1. Rh<sub>2</sub>ScYTe<sub>2</sub> (P-4m2): PBEsol cell volume V 128.0 Å³, number of atoms in the cell 6, volume per atom 21.33 Å³
2. rhombohedral TiBaO<sub>3</sub>: MACE-MPA-0+D3(BJ) (machine-learned potential) cell volume V (hexagonal axes) 196.6 Å³, number of atoms in the cell 15
3. InAsS (P21/m): LDA cell volume V (Z = 2) 124.2 Å³
4. GaNiPtSc (P6<sub>3</sub>mc): SevenNet-l3i5 (machine-learned potential) cell volume V (Z = 2) 127.0 Å³
5. Sn3GeTe4 (P2/c): PBEsol cell volume V 475.4 Å³, number of atoms in the cell 16
6. NiSbO4 (I41md): r2SCAN+U cell volume V (Z = 4) 254.9 Å³
7. PbZrBa<sub>2</sub>O<sub>6</sub> (I4/m): PBEsol cell volume V (Z = 2) 300.3 Å³, volume per atom 15.01 Å³
8. Ga<sub>2</sub>AlInSbAs<sub>3</sub> (Pmm2): HSE06 cell volume V (8 atoms) 205.1 Å³
9. LiCeIrSi2 (P4/nmm): r²SCAN cell volume V 177.9 Å³, number of formula units Z 2
10. TaZrBaNaO<sub>6</sub> (F-43m): SevenNet-l3i5 (machine-learned potential) cell volume V 563.3 Å³, number of atoms in the cell 40, volume per atom 14.08 Å³
11. GaYSc<sub>6</sub>N<sub>8</sub> (C2): r²SCAN cell volume V 373.8 Å³, number of atoms in the cell 32
12. Cu<sub>12</sub>K<sub>4</sub>Se<sub>11</sub> (I-42m): r2SCAN+rVV10 cell volume V 1228 Å³, number of atoms in the cell 54
13. SnNbMo2S8 (P-6m2): r2SCAN+D3(BJ) cell volume V 231.9 Å³, number of atoms in the cell 12
14. Pd2GeSi (Pmma): PBE cell volume V (8 atoms) 122.5 Å³
15. PbThLaSb (Cmm2): PBEsol cell volume V (Z = 12) 1585 Å³, volume per atom 33.02 Å³
16. ordered Hf<sub>0.5</sub>Zr<sub>0.5</sub>Ta<sub>2</sub> (F-43m): BEEF-vdW cell volume V (24 atoms) 487.1 Å³, volume per atom 20.30 Å³